Calculated properties

[GGA-PBE] orthorhombic Al₄PSb₃ in Pmm2, orthorhombic: volume of the unit cell (8 atoms) = 221.1 Å³, volume per atom = 27.64 Å³